| Compound | Space group | Functional | Result |
|---|---|---|---|
| CaAgTaS4 | #63 | r2SCAN+rVV10 | average Bader volume per Ag atom 22.1 Å³; average Bader volume per Ca atom 13.4 Å³; average Bader volume per Ta atom 14.6 Å³; average Bader volume per S atom 30.9 Å³ |
| Na2ZrSe3 | #12 | r2SCAN meta-GGA | average Bader volume per Na atom 9.4 Å³; average Bader volume per Zr atom 13.6 Å³; average Bader volume per Se atom 37.1 Å³ |
| Mn2ZnN | C2/m | r2SCAN meta-GGA | average Bader volume per Mn atom 10.7 Å³; average Bader volume per Zn atom 16.2 Å³; average Bader volume per N atom 10.0 Å³ |
| CaYFe2O6 | Pmn21 | r2SCAN+U | average Bader volume per Ca atom 11.1 Å³; average Bader volume per Y atom 12.0 Å³; average Bader volume per Fe atom 7.1 Å³; average Bader volume per O atom 12.2 Å³ |
| Nb6MoZn | #139 | r2SCAN meta-GGA | average Bader volume per Nb atom 17.1 Å³; average Bader volume per Mo atom 20.0 Å³; average Bader volume per Zn atom 15.7 Å³ |
| La4BiSb2Se | P2/m | r2SCAN+rVV10 | average Bader volume per La atom 24.5 Å³; average Bader volume per Bi atom 45.1 Å³; average Bader volume per Sb atom 44.1 Å³; average Bader volume per Se atom 37.1 Å³ |
| NiPdAs | #189 | r2SCAN meta-GGA | average Bader volume per Ni atom 11.0 Å³; average Bader volume per Pd atom 15.5 Å³; average Bader volume per As atom 14.9 Å³ |
| Ba2Pd4AuBi3 | P-4m2 | r2SCAN+rVV10 | average Bader volume per Ba atom 26.4 Å³; average Bader volume per Pd atom 22.5 Å³; average Bader volume per Au atom 24.9 Å³; average Bader volume per Bi atom 27.5 Å³ |
| SrLa2YIr | #123 | r2SCAN meta-GGA | average Bader volume per Sr atom 29.7 Å³; average Bader volume per La atom 37.2 Å³; average Bader volume per Y atom 36.5 Å³; average Bader volume per Ir atom 44.1 Å³ |
| Rb3Zr2P5S18 | #9 | r2SCAN+rVV10 | average Bader volume per Rb atom 30.5 Å³; average Bader volume per Zr atom 12.4 Å³; average Bader volume per P atom 10.0 Å³; average Bader volume per S atom 31.5 Å³ |
| La2AcGaN4 | Cmcm | r2SCAN meta-GGA | average Bader volume per La atom 19.0 Å³; average Bader volume per Ga atom 10.7 Å³; average Bader volume per Ac atom 23.5 Å³; average Bader volume per N atom 16.5 Å³ |
| Sc3Ni2Ir | #123 | r2SCAN meta-GGA | average Bader volume per Sc atom 10.4 Å³; average Bader volume per Ni atom 20.1 Å³; average Bader volume per Ir atom 24.4 Å³ |
| La3RhPd2In3 | #189 | r2SCAN meta-GGA | average Bader volume per La atom 22.8 Å³; average Bader volume per Rh atom 23.1 Å³; average Bader volume per Pd atom 26.3 Å³; average Bader volume per In atom 23.8 Å³ |
| C14H20BClFeOSn | #2 | r2SCAN+rVV10 | average Bader volume per Fe atom 10.2 Å³; average Bader volume per Sn atom 16.3 Å³; average Bader volume per H atom 6.8 Å³; average Bader volume per B atom 2.5 Å³; average Bader volume per C atom 11.3 Å³; average Bader volume per O atom 13.7 Å³ |
| SrY3S4 | Cmmm | r2SCAN meta-GGA | average Bader volume per Sr atom 17.3 Å³; average Bader volume per Y atom 15.7 Å³; average Bader volume per S atom 28.6 Å³ |
| MnPt2 | #141 | r2SCAN meta-GGA | average Bader volume per Mn atom 10.1 Å³; average Bader volume per Pt atom 17.4 Å³ |